r²SCAN run on hexagonal DyRhBi [P-62m] finished: bulk modulus = 107 GPa
HSE run on monoclinic Cu(C4H4N2)(SCN) [P21] finished: calculated band gap = 2.50 eV
r²SCAN run on tetragonal SrO2 (strontium peroxide) [I4/mmm] finished: mean on site force constant (Sr) = 115 N/m, mean on site force constant (O) = 171 N/m
HSE run on TiAtCl2 [Amm2] finished: calculated least direct gap = 2.31 eV, calculated band gap with spin-orbit coupling = 2.06 eV
r²SCAN run on hexagonal Sc5Ni3 [P63/mcm] finished: volume = 17.9 Å³ per atom
r²SCAN run on triclinic Cu4NiSi2S7 [P1] finished: electrons per atom (filled shells, Cu 3d) = 9.7, band centre from the valence band top (filled shells, Cu 3d) = -2.05 eV, electrons per atom (filled shells, Ni 3d) = 8.5, band centre from the valence band top (filled shells, Ni 3d) = -2.79 eV, electrons per atom (filled shells, Si 3p) = 2.2, electrons per atom (filled shells, S 3p) = 4.8
HSE06+BSE run on orthorhombic AuCOBr [Pmn21], at the lattice parameters of CuCOBr finished: binding energy of the lowest direct exciton = 0.998 eV, energy of the lowest bright exciton = 2.788 eV, refractive index at 589 nm with excitons = 2.429
GGA-PBEsol run on cubic MnGa4 [Im-3m] finished: formation energy = -0.18 eV per atom
GGA-PBEsol run on HfSiC2 [Pmm2] finished: density of states within about 0.2 eV of the Fermi level = 0.374 states/eV per atom, mean Fermi velocity = 5.920 10⁵ m/s
r²SCAN run on orthorhombic ZnGaON [Pca21] (remark: signs depend on the cell's orientation) finished: second-harmonic coefficient (d33) = -3.73 pm/V, second-harmonic coefficient (d31) = 1.03 pm/V, second-harmonic coefficient (d32) = 0.70 pm/V
r²SCAN run on CaMnCoP2 [I-4m2] finished: bulk modulus = 62 GPa
r²SCAN+rVV10 run on triclinic C3H7O2N [P-1] finished: bulk over shear modulus = 2.31, longitudinal sound speed = 3.68 km/s, transverse sound speed = 1.93 km/s, mean sound speed = 2.16 km/s, Debye temperature = 312 K, minimum lattice thermal conductivity = 0.99 W/(m K)
r²SCAN+rVV10 run on hexagonal Mg(10-10) deposited on monoclinic La2Si2O7(001), coincidence cell 3 (remark: this method failed a lab check: work of separation) finished: work of separation = 1.10 J/m²
r²SCAN+U run on triclinic Li2AgMnCl6 [P1] finished: mean Bader basin volume (Li) = 3.8 Å³, mean Bader basin volume (Ag) = 17.3 Å³, mean Bader basin volume (Mn) = 10.6 Å³, mean Bader basin volume (Cl) = 28.8 Å³
r²SCAN run on YIr2Sn2 [P4/nmm] finished: states at the Fermi level per eV per atom of its element (Y 4d) = 0.72, states at the Fermi level per eV per atom of its element (Ir 5d) = 0.45, states at the Fermi level per eV per atom of its element (Sn 5s) = 0.027, states at the Fermi level per eV per atom of its element (Sn 5p) = 0.35
r²SCAN run on rhombohedral YScSe2 (11-20) surface [R3m], film thickness 7.6 Å finished: work function = 3.16 eV
r²SCAN and r²SCAN+rVV10 run on monoclinic TlIn5S6 [P21/m] finished: highest polar longitudinal frequency = 331 cm-1
r²SCAN+rVV10 run on tetragonal AgSbTeSe [P4/mmm] finished: bulk modulus = 67 GPa
r²SCAN run on tetragonal PdSn5 [I4/mcm] finished: bulk modulus = 56 GPa
r²SCAN+rVV10 run on monoclinic Ag4ZrTe4 [P2/m] finished: net magnetic moment = 0.00 μB per atom
r²SCAN run on 1T-rhodium ditelluride finished: root-mean-square Fermi velocity = 7.09 10⁵ m/s, plasma frequency along a = 5.82 eV, plasma frequency along b = 5.82 eV, plasma frequency along c = 4.41 eV
HISS+SOC run on hexagonal Xe (xenon) [P63/mmc] finished: calculated smallest direct gap = 7.386 eV [experiment: Xe (solid, Fm-3m): band gap 9.28 eV (exciton absorption spectrum)]
HSE run on monoclinic Cs2Na3TlO4 (0 0 1) surface [P21/c], Na termination above Na and O, from the bulk band edges finished: surface ionization energy = 3.96 eV
r²SCAN+U+rVV10 run on Cs2RbCu2Br6 [P-1] finished: quadrupole coupling size (Rb) = 14.2 MHz, highest NQR line (Rb) = 7.29 MHz, field gradient Vzz (Cu) = -7.90 ×10²¹ V/m², field gradient's asymmetry (Cu) = 0.06, quadrupole coupling size (Cu) = 42.0 MHz, highest NQR line (Cu) = 21.0 MHz